Computed values

## In2AlN3 in I-4m2
DFT-PBE results
conventional cell volume: 168.6 Å³
number of formula units Z: 2
volume per atom: 14.05 Å³

## LiNbO3-type zinc tin trioxide in R3c
PBEsol+D3 results
conventional cell volume (hexagonal axes): 339.4 Å³
number of atoms in the cell: 30

## MnFe5PtPd in Amm2
DFT-PBEsol results
conventional cell volume: 201.8 Å³
number of atoms in the cell: 16
volume per atom: 12.61 Å³

## TiTaC2 in R-3m
DFT-PBEsol results
conventional cell volume (hexagonal axes, Z = 3): 125.7 Å³

## marcasite-type osmium ditelluride
r2SCAN+rVV10 results
conventional cell volume: 138.1 Å³
number of atoms in the cell: 6
volume per atom: 23.02 Å³

## NiSe in R-3m
optB86b-vdW results
conventional cell volume (hexagonal axes, Z = 6): 212.2 Å³

## ScSBr in C2/m
r2SCAN+D3(BJ) results
conventional cell volume: 335.3 Å³
number of atoms in the cell: 12

## MnAu8 in I4/mmm
DFT (r2SCAN) results
conventional cell volume: 311.8 Å³
number of formula units Z: 2

## KNaMgGeO4 in Pca21
r2SCAN+rVV10 results
conventional cell volume: 883.8 Å³
number of atoms in the cell: 64
volume per atom: 13.81 Å³

## SnGe in F-43m
DFT-PBEsol results
conventional cell volume: 241.4 Å³
number of formula units Z: 4

## elemental iron in I-43m
DFT (r2SCAN) results
conventional cell volume: 701.8 Å³
number of atoms in the cell: 58

## Sr3BiTe4 in I4/mmm
r2SCAN+rVV10 results
conventional cell volume: 581.0 Å³
number of formula units Z: 2

## R8 elemental silicon
DFT-PBE results
conventional cell volume (hexagonal axes): 437.1 Å³
number of atoms in the cell: 24

## rock salt calcium polonide
DFT (r2SCAN) results
conventional cell volume (Z = 4): 279.6 Å³

## Ag2HgSnS2Se2 in Fmm2
DFT (r2SCAN) results
conventional cell volume (Z = 4): 844.6 Å³

## (CNCl)(CCl4) in Cc
r2SCAN+D4 results
conventional cell volume (32 atoms): 811.5 Å³